First-principles data

According to GGA-PBEsol, magnesium aluminum phosphide (MgAl₂P₂) (P6₃/mmc, hexagonal) has an isotropic shear modulus μ (Hill approximation) of 45.32 GPa, an E_VRH of 113.2 GPa, a second-order elastic constant C11 of 148.1 GPa, a second-order elastic constant C12 of 41.27 GPa, a second-order elastic constant C13 of 37.47 GPa and a second-order elastic constant C33 of 146.7 GPa.

At the PET-OMAD-S (machine-learned potential) level, intermetallic LaYAgCu (F-43m, cubic) shows an isotropic shear modulus μ (Hill approximation) of 18.06 GPa, an E_VRH of 49.50 GPa, a second-order elastic constant C11 of 81.75 GPa, a second-order elastic constant C12 of 54.62 GPa, a second-order elastic constant C44 of 21.87 GPa and an isotropic Poisson ratio (VRH) of 0.370.